| crystal | symmetry | case | theory | remark | result |
|---|---|---|---|---|---|
| GaAl2AsSb2 | P3m1 | - | PBEsol | - | min. optical phonon freq. at Γ (imag. as negative) 42.15 1/cm |
| Mo2RuCu | P4mm | - | PET-OMat-S (machine-learned potential) | - | min. optical phonon freq. at Γ (imag. as negative) 71.03 1/cm |
| CuIr | P4/mmm | - | PBEsol | - | min. optical phonon freq. at Γ (imag. as negative) 168.8 1/cm; e-ph resistivity at 300 K (I ∥ ab) 13.01 μΩ-cm; phonon resistivity ρ_ph parallel to c at T = 300 K 17.60 μΩ-cm; electron-phonon coupling strength λ 0.601; electronic mean free path at T = 300 K 3.675 nm |
| WC-type molybdenum monophosphide | - | external pressure of 4 GPa | PBEsol | - | min. optical phonon freq. at Γ (imag. as negative) 420.8 1/cm; e-ph resistivity at 300 K (I ∥ ab) 10.85 μΩ-cm; phonon resistivity ρ_ph parallel to c at T = 300 K 7.852 μΩ-cm; electron-phonon coupling strength λ 0.262; electronic mean free path at T = 300 K 11.79 nm |
| GaAlN2 | I-42d | - | PBEsol | - | min. optical phonon freq. at Γ (imag. as negative) 213.3 1/cm |
| CoAgAl2 | Fm-3m | - | EAM (force field) | - | min. optical phonon freq. at Γ (imag. as negative) 115.1 1/cm |
| vanadium(II) selenide (VSe) | P63/mmc | - | PBEsol | not the ground state | min. optical phonon freq. at Γ (imag. as negative) 141.9 1/cm |
| Nb2VCN2 | I4mm | - | PET-OMAD-S (machine-learned potential) | - | min. optical phonon freq. at Γ (imag. as negative) 121.5 1/cm |
| PtCuAl | P3m1 | - | r²SCAN | - | min. optical phonon freq. at Γ (imag. as negative) 84.26 1/cm; e-ph resistivity at 300 K (I ∥ ab) 9.425 μΩ-cm; phonon resistivity ρ_ph parallel to c at T = 300 K 7.619 μΩ-cm; electron-phonon coupling strength λ 0.389; electronic mean free path at T = 300 K 10.09 nm |
| D022 vanadium trialuminide | - | ε_[110] = -1.6%, uniaxial | PBEsol | - | min. optical phonon freq. at Γ (imag. as negative) 222.9 1/cm |
| Pb2SeTe | P3m1 | - | PET-OMat-S (machine-learned potential) | - | min. optical phonon freq. at Γ (imag. as negative) 29.59 1/cm |
| CaC2-type barium dioxide | - | - | PBEsol | - | min. optical phonon freq. at Γ (imag. as negative) 162.8 1/cm |